| compound | space group | case | theory | lowest optical phonon at the zone centre (negative if imaginary) [cm⁻¹] |
|---|---|---|---|---|
| MgRh5 | R32 | +2.4% biaxial strain in the (0001) plane, other dimensions held | r²SCAN | 70.53 |
| PbSn<sub>2</sub>Te<sub>3</sub> | Immm, no. 71 | - | r²SCAN | -45.20 |
| Mo<sub>2</sub>Ge | P4/nmm, no. 129 | constrained to the Ti<sub>2</sub>Ge lattice | HSE | 98.44 |
| NiPt<sub>3</sub>Co<sub>4</sub> | C222, no. 21 | - | r²SCAN | 78.19 |
| nickel metasilicate (NiSiO<sub>3</sub>) | R-3, no. 148 | - | GGA-PBEsol | 200.9 |
| TiZr2Pt | Ama2 | - | PET-OMAD-S (machine-learned potential) | 98.38 |
| Li<sub>2</sub>CrOF<sub>5</sub> | Cm, no. 8 | - | PET-OMat-S (machine-learned potential) | 99.49 |
| BaSrF2 | R-3m | +3% biaxial strain in the (0001) plane | HSE | 70.31 |
| Pt<sub>2</sub>CuZn | Pmmm, no. 47 | - | GGA-PBEsol | 83.62 |
| BaAu<sub>2</sub>PbTe<sub>4</sub> | I222, no. 23 | constrained to the BaAu<sub>2</sub>GeTe<sub>4</sub> lattice | r²SCAN | 16.56 |
| MgPb<sub>3</sub>Se<sub>3</sub>Te | R3m, no. 160 | constrained to the CdPb<sub>3</sub>Se<sub>3</sub>Te lattice | GFN1-xTB (tight binding) | 41.98 |
| BaCrNiAs<sub>2</sub> | I-4m2, no. 119 | (100) plane strained biaxially by +2.4% | PET-OMat-S (machine-learned potential) | 73.79 |
| YScN2 | Pmmn | - | GGA-PBEsol | 133.5 |
| MgCd3Te4 | Pmm2 | +2.4% shear strain between [001] and [010] | GGA-PBEsol | 32.48 |
| ordered PbGe<sub>0.5</sub>Sn<sub>0.5</sub> | R-3m, no. 166 | - | PET-MAD-S 1.6 (machine-learned potential) | 17.63 |
| Ag2SiS3 | Cc | - | GGA-PBEsol | 26.90 |